Computed values

compound	space group	system	method	remark	result
ZnC6H2O4N2·2H2O	P-1, #2	point defect V_C, site 2i at 0.09 0.88 0.38	r2SCAN+rVV10 with HSE06 band edges	-	unpaired electrons (charge +1) 1; unpaired electrons (charge 0) 0.00
ZnIn2TeSe3	P1	Al on Zn's site	r2SCAN+rVV10 with HSE06 band edges	-	transition level above valence band (+1/0) 1.64 eV; transition level below conduction band (+1/0) 0.02 eV
V4P3S	P63/mmc, #194	-	r2SCAN meta-GGA	-	shear modulus 110 GPa; Young's modulus 251 GPa
IrTa9S20	P-1, #2	-	r2SCAN+rVV10	-	bulk modulus 45 GPa
BiRuO4	C2/c, #15	gap: HSE06, wavelength: 238, period: 96, width: 29, height: 144	Meep, on r2SCAN with the gap of HSE06	-	wire-grid extinction ratio at 238 nm 19.1 dB; wire-grid transmittance at 238 nm 52 %
Au10Zn2Bi	Fmmm, #69	-	r2SCAN meta-GGA	-	permittivity at 633 nm (ε1) -8.8; permittivity at 633 nm (ε2) 15
Rb2Hf6Ti9C12O6	P-31m	-	r2SCAN meta-GGA	-	shear modulus 98 GPa; Young's modulus 245 GPa
AlAsO3	R-3, #148	-	r2SCAN+rVV10	-	elastic constant (C15) -3.5 GPa
BaSrTe2	P4/mmm, #123	-1% uniaxial strain along [001]	PET-OMat-S (machine-learned potential)	-	energy relative to the unstrained cell 0.933 meV/atom; uniaxial stress, positive in tension -0.729 GPa
LaCo3O6	C2/m, #12	-	r2SCAN+U	-	electron density of states mass 4.1 m_e; effective density of conduction states at 300 K 2.1e+20 per cm³; distance to the next conduction band 0.14 eV; hole mass 3.0 m_e; hole density of states mass 9.8 m_e; effective density of valence states at 300 K 7.7e+20 per cm³
Ba5Se4S	Immm, #71	-	r2SCAN+rVV10	without LO-TO splitting	highest zone-center phonon frequency 198 cm⁻¹
SrB4O7	Pmn21, #31	mobile electrons	r2SCAN+SOC	-	highest power factor over relaxation time (600 K) 13 ×10¹⁰ W/(m K² s); highest power factor over relaxation time (900 K) 23 ×10¹⁰ W/(m K² s)
Fr2Tl3F5	C2/m, #12	-	r2SCAN meta-GGA	-	mean electron effective mass 0.63 electron masses
SrPdAgGa2	P4/nmm, #129	-	r2SCAN meta-GGA	metallic, and in good metals electrons carry most of the heat	bulk over shear modulus 3.63; longitudinal sound speed 3.63 km/s; transverse sound speed 1.63 km/s; mean sound speed 1.84 km/s; Debye temperature 199 K; minimum lattice thermal conductivity 0.50 W/(m K)
VOs	Pm-3m, #221	-	r2SCAN meta-GGA	-	sizes of spin moments (with spin-orbit coupling, V) 0.82 μB; sizes of spin moments (with spin-orbit coupling, Os) 0.15 μB; net spin moment (with spin-orbit coupling) 0.74 μB per formula unit
Ti2Ni2SnSb	R3m, #160	-	r2SCAN meta-GGA	-	colour CIELAB (L*) 76; colour CIELAB (a*) 2; colour CIELAB (b*) -1; colour CIELAB (C*) 2